First-principles data

With derived from r2SCAN and from the RPA on formation and cohesion (on r2SCAN's orbitals), we obtain for Ge2Te3 (P-31m) a RPA formation energy minus that of the density functional of 0.028 eV atom⁻¹.